We ran PET-MAD-S 1.6 (machine-learned potential) on Zr$_2$N$_2$O (No. 11) and found that its unit-cell volume is 127.9 Å³ and its number of atoms in the cell is 10.

When CsLuTe$_2$ (No. 194) is calculated with GGA-PBEsol, the unit-cell volume (8 atoms) is 291.7 Å³.

We ran r²SCAN on MgNb$_4$S$_8$ (No. 194) and found that its unit-cell volume is 502.8 Å³, its number of atoms in the cell is 26 and its volume per atom is 19.34 Å³.

When FrLiHgSe$_2$ (No. 119) is calculated with r²SCAN, the unit-cell volume is 296.2 Å³, the number of atoms in the cell is 10 and the volume per atom is 29.62 Å³.

When MoS$_3$ (No. 74) is calculated with HSEsol, the unit-cell volume (16 atoms) is 294.2 Å³.

We ran optB86b-vdW on Heusler Ru$_2$MnGa and found that its unit-cell volume (Z = 4) is 210.7 Å³.

When Sc$_5$ZrN$_4$ (No. 164) is calculated with r2SCAN+rVV10, the unit-cell volume (Z = 1) is 138.6 Å³.

We ran GGA-PBEsol on HfTaN$_2$ (No. 187) and found that its unit-cell volume (Z = 1) is 43.51 Å³.

We ran r2SCAN+rVV10 on B2 MnNi (No. 221) (remark: doubtful: the cell's symmetry or starting geometry may have kept it from a lower structure) and found that its unit-cell volume (2 atoms) is 24.16 Å³.

We ran PET-MAD-S 1.6 (machine-learned potential) on Ga$_4$AlP$_2$Bi$_2$Sb (No. 8) and found that its unit-cell volume is 524.0 Å³, its number of formula units Z is 2 and its volume per atom is 26.20 Å³.

We ran PET-OMat-S (machine-learned potential) on Hg₄Zn₄SeSTe₆ (Cm) and found that its unit-cell volume is 997.4 Å³, its number of formula units Z is 2 and its volume per atom is 31.17 Å³.

We ran rev-vdW-DF2 on ilmenite-type ZnGeO$_3$ and found that its unit-cell volume (hexagonal axes, 30 atoms) is 303.0 Å³.

When WFe$_3$ (No. 123) is calculated with GGA-PBEsol, the unit-cell volume is 48.21 Å³ and the number of atoms in the cell is 4.

We ran MACE-MPA-0 (machine-learned potential) on T′-La$_2$CuO$_4$ (No. 139) and found that its unit-cell volume (Z = 2) is 205.4 Å³.

When Ca$_4$InO (No. 63) is calculated with rev-vdW-DF2, the unit-cell volume is 602.9 Å³, the number of formula units Z is 4 and the volume per atom is 25.12 Å³.

When Y$_4$Mg$_3$S$_9$ (No. 141) is calculated with r²SCAN, the unit-cell volume is 3052 Å³ and the number of formula units Z is 8.